Crystal, Space group, Case, Functional, Remark, E_f [eV]
In2Al3As5, Cm, "neutral As-on-Al antisite (site 3 of 3), 30-atom cell, from the pure elements", revPBE, doubtful: it includes the strain energy of another functional's geometry, 2.16
demicheleite-(Br) (bismuth sulfobromide), Pnma, "S_Br^{0} defect, 24-atom cell, from the pure elements", PBE+D3(BJ), -, 2.13
vacancy-ordered double perovskite Rb2TeBr6, Fm-3m, "neutral Br vacancy, 36-atom cell, from the pure elements", SevenNet-l3i5 (machine-learned potential), -, 0.88
Sb2Se3, -, "neutral Se vacancy (site 2 of 3) in a sheet, 30-atom cell, Se-rich", r²SCAN, doubtful: it includes the strain energy of another functional's geometry, 1.44